DFT results

At the PBEsol level, LiZrPdIn (F-43m) (remark: doubtful) shows a static dielectric constant κ of 28.4.
According to r²SCAN and HSE06, SrCuCrS3 (P21/m) has a static dielectric constant κ of 13.3.
At the r²SCAN level, LiVO$_{5}$Te (#19) shows a static dielectric constant κ of 16.1.
At the r²SCAN+D4 level, Rh2O3(II)-type diindium trioxide (-1.5% uniaxial strain along [010]) shows a static dielectric constant κ of 13.4.